First-principles data

| Formula | Symmetry | System | Theory | Remark | Result | measured |
|---|---|---|---|---|---|---|
| HfTaTi3Ir | R3m | - | HISS | - | average volume per atom 17.3 Å³ per atom | - |
| bulk Janus 3R-molybdenum sulfide selenide | - | free holes | r²SCAN + spin-orbit coupling | The undoped crystal's own electrons and holes change the coefficient by 10 μV/K or more up to 10¹⁸ per cm³ at 900 K, and the second set's often at heavier doping and lower temperature too. Those values hang on the gap, and on giving electrons and holes the same relaxation time. r2SCAN usually makes a gap too narrow. HSE06 gives these bands a gap of 1.33 eV | thermoelectric power at 300 K and a carrier density of 1e+18 cm⁻³ 469 μV K⁻¹; thermoelectric power at 300 K and a carrier density of 1e+19 cm⁻³ 274 μV K⁻¹; thermoelectric power at 300 K and a carrier density of 1e+20 cm⁻³ 106 μV K⁻¹; thermoelectric power at 300 K and a carrier density of 1e+21 cm⁻³ 27 μV K⁻¹ | - |
| C15H10ClFO3S | P-1, triclinic | - | HSE | - | calculated smallest direct band-gap energy Eg,dir 4.25 eV; calculated Eg^SOC 4.21 eV | - |
| Han blue (BaCuSi4O10) | - | - | r²SCAN+U | - | site-projected magnetic moment of Cu 0.74 Bohr magnetons | - |
| Ca4Bi2O9 | P-3c1 | partner: Ag(111), face: (1 0 0) | r²SCAN+rVV10 | - | DFT (r2SCAN+rVV10) work of adhesion to the silver (111) surface 0.94 J/m^2; r2SCAN+rVV10 wetting ratio with Ag(111) 0.40; interfacial energy γ with the silver (111) surface calculated using r2SCAN+rVV10 1.54 J/m^2 | - |
| tetragonal yttrium disilicide | - | - | r²SCAN | without LO-TO splitting | top zone-centre optical mode 427 cm^-1 | - |
| SrAg2GeSeS3 | P1, triclinic | - | r²SCAN | signs depend on the cell's orientation | piezoelectric strain tensor component d11 -3.5 pC/N; piezoelectric strain tensor component d12 4.0 pC/N; piezoelectric strain tensor component d13 1.7 pC/N; piezoelectric strain tensor component d14 4.8 pC/N; piezoelectric strain tensor component d15 -1.1 pC/N; piezoelectric strain tensor component d16 -3.0 pC/N | - |
| monoclinic lanthanum oxyorthosilicate | - | Ca_La defect (8-fold site), 1 in 8 | DD-RSH-CAM | doubtful | calculated largest energy gap near the Fermi level 4.442 eV | La2SiO5 (P21/c): optical gap = 4.94 eV (undoped, indirect-allowed Tauc plot, diffuse reflectance) |
| GdVF6 | Fm-3m, cubic | - | r²SCAN+U | - | E_hull 71 meV/atom; crystal density 3.72 g cm⁻³ | - |
| VRh4Pt2 | C2/m, monoclinic | - | r²SCAN | - | elastic stiffness constant C11 451 GPa; elastic stiffness constant C12 211 GPa; elastic stiffness constant C13 162 GPa; elastic stiffness constant C22 406 GPa; elastic stiffness constant C23 212 GPa; elastic stiffness constant C33 451 GPa | - |
| PtLiZn | I4mm | on the lattice of PtAuZn | HISS | - | near-Fermi-level density of states (DOS, window half-width ≈ 0.2 eV) 0.214 states/eV per atom; Fermi-surface average of vF 10.38 10⁵ m/s | - |
| Hf2SnSb3 | P-4m2, tetragonal | - | GGA-PBEsol | - | incompressibility 97 GPa | - |
| Cs2RbCaF5 | Immm | - | r²SCAN + spin-orbit coupling | - | spin-orbit-induced spin splitting in the valence band 0.00 meV; α (VB spin splitting) 0.00 eV Å; spin-splitting energy ΔE (CB) 0.00 meV; spin-splitting parameter α of the conduction band 0.00 eV Å | - |
| AlGaN2(10-10) covered by HfSn | - | - | r²SCAN with HSE06 band edges | this method failed its lab check | φBn 1.51 eV; φBp 2.68 eV | - |
| BaAg2SiSe4 | I222, orthorhombic | - | HSE06 + spin-orbit coupling | - | 600 K conductivity-to-relaxation-time ratio (undoped) 1.5e-05 ×10¹⁸ per Ω m s; 900 K conductivity-to-relaxation-time ratio (undoped) 0.0015 ×10¹⁸ per Ω m s | - |
| Bi2InGaC2O2 | P3m1 | - | GGA-PBEsol | - | calculated band gap Eg 0.59 eV | - |